According to r²SCAN, CsAsTeO6 (space group P312) has an average net Bader charge per Cs atom of 0.92 e, an average net Bader charge per As atom of 2.84 e, an average net Bader charge per Te atom of 3.39 e and an average net Bader charge per O atom of -1.19 e. According to r2SCAN with HSE06 band edges, Tb incorporated on the Mg sublattice in Mg1 P2 Si1 (space group Pna2$_1$) (Δμ at the growth limit of lowest defect ΔH$_f$) has a defect formation enthalpy with the Fermi energy at midgap of 1.41 eV. According to r²SCAN, Au4 V1 (space group I4/m) has a modulus of rigidity of 40 GPa and a Young modulus of 110 GPa. At the PBE+D3 level, BaSm2CuO5 (space group Pnma) (remark: of the electrons alone, at long wavelengths) shows a refractive index of 2.59 and a birefringence Δn of 0.544. According to r2SCAN + SOC, Cu1 La1 O8 W2 (space group P-1) has a VB spin splitting of 0.00 meV, a VB spin-splitting coefficient α of 0.00 eV Å, an energy separation of the spin-split conduction bands of 0.00 meV and a spin-splitting coefficient α$_{CB}$ of 0.00 eV Å. According to r2SCAN + SOC, Na3Li3MgCl8 (space group R-3m) has a VB spin splitting of 0.00 meV, a VB spin-splitting coefficient α of 0.00 eV Å, an energy separation of the spin-split conduction bands of 0.00 meV and a spin-splitting coefficient α$_{CB}$ of 0.00 eV Å. At the r2SCAN with HSE06's shift level, amorphous Si oxynitride with 88% N (remark: a learned potential made the glass) shows a computed E$_g$ (Tauc) of 4.72 eV and an index of refraction (n) for 633 nm light of 1.969. At the r²SCAN level, Ga3 Ge2 Ir1 Y3 (space group P-62m) shows a volume per atom of 19.6 A^3/atom. According to r2SCAN with HSE06 band edges, a vacant H site in beta-SrNH has a ZPL of the conduction-band-to-defect transition (initial charge state 0) of 2.01 eV, a d$_{FC}$ (electron capture, initial charge state 0) of 0.76 eV, an average vibrational quantum for electron capture by a centre of charge 0 of 47 meV, a lower bound on the Huang–Rhys factor S for electron capture in charge state 0 of 16.1 and a configuration-coordinate crossing-point barrier for electron capture by the 0 charge state of 0.52 eV. At the HSEsol level, YCrO4 (space group I41/amd) shows a spin contribution to the Cr magnetic moment of 0.75 μ_B. At the GW (G₀W₀@HSE06) level, Mg6 O3 S1 Se2 (space group P1) (under 6 GPa pressure) shows a computed min. direct gap of 4.989 eV. According to HSE06, a random alloy of HgS0.738Te0.262 (space group P3221) has a computed E$_g$^SOC of 1.69 eV, a computed direct band gap of 1.82 eV and a computed band gap bowing parameter of 1.11 eV. At the LDA (VWN) level, Ag2 Co1 In1 Pd1 (space group P3m1) (+0.8% biaxial strain parallel to (0001)) shows a net magnetic moment μ of 0.36 Bohr magnetons per atom. According to PET-OMat-S+D3(BJ) (machine-learned potential), C4Cl3CoO4Pb (space group R3) has a frequency of the lowest Γ-point optical mode (negative values denote imaginary frequencies) of 45.41 cm⁻¹. At the HSE06 level, a neutral O interstitial in Al2 As1 In1 Sb2 (space group P1) (48-atom host supercell) shows a computed width of the largest electronic gap close to E$_F$ of 0.890 eV. According to r2SCAN+U shifted to the HSE06 gap, Sr12Zn2Co6O25 (space group C2/m) has an index of refraction along b at a wavelength of 589 nm of 1.54, a real part of the refractive index for E ∥ a at 589 nm of 1.61 and a refractive index at 589 nm normal to the ab plane of 2.45.